Calculated properties

According to SevenNet-0 (machine-learned potential), Mg4SSeTe2 (space group Pm) has a unit cell volume (8 atoms) of 234.8 Å³.
According to DFT (r2SCAN), BaZnLa2O5 (space group Immm) has a volume of the unit cell of 282.4 Å³ and a number of formula units Z of 2.
According to hybrid DFT (HSE06), AgMnInS₃ (space group P1) has a cell volume of 143.7 Å³ and a number of atoms in the cell of 6.
At the DFT (r2SCAN) level, BeSc₂Se₄ (space group Fd3̄m) shows a cell volume V (Z = 8) of 1229 Å³.
According to DFT (LDA), antiperovskite FeCo₃N has a unit cell volume (Z = 1) of 48.85 Å³ and a volume per atom of 9.770 Å³.
According to DFT (PBEsol), YAg4In (space group F-43m) has a unit cell volume (24 atoms) of 465.4 Å³ and a volume per atom of 19.39 Å³.
According to TM, TaMoPtNi (space group Pmmm) has a volume of the unit cell (4 atoms) of 58.05 Å³.
According to mBEEF, IrGeP (space group Pmn2₁) has a unit cell volume of 92.54 Å³, a number of formula units Z of 2 and a volume per atom of 15.42 Å³.
According to DFT (PBEsol), In₂BiSb (space group P4mm) has a volume of the unit cell (4 atoms) of 113.6 Å³ and a volume per atom of 28.41 Å³.
At the rev-vdW-DF2 level, pyrite-type iron ditelluride shows a volume of the conventional unit cell (Z = 4) of 244.5 Å³.
According to optPBE-vdW, VAu (space group P4/mmm) (remark: not the ground state; doubtful) has a volume of the conventional unit cell of 31.33 Å³, a number of formula units Z of 1 and a volume per atom of 15.67 Å³.
At the r²SCAN+U level, delafossite AgCoO2 (space group R-3m) shows a unit cell volume (hexagonal axes) of 130.8 Å³ and a number of atoms in the cell of 12.
According to DFT (LDA), PbBrF (space group P4/nmm) has a volume of the unit cell of 124.2 Å³ and a number of atoms in the cell of 6.
At the DFT (r2SCAN) level, Mo₁₀CuNiAl₄ (space group I4̄2m) shows a unit cell volume of 475.1 Å³ and a number of atoms in the cell of 32.
At the DFT (r2SCAN) level, MnRuAs (space group P6̄2m) shows a cell volume V of 132.8 Å³, a number of atoms in the cell of 9 and a volume per atom of 14.76 Å³.
According to PET-OMat-S (machine-learned potential), SrAg₂InGe (space group Imm2) has a unit cell volume of 240.5 Å³ and a number of atoms in the cell of 10.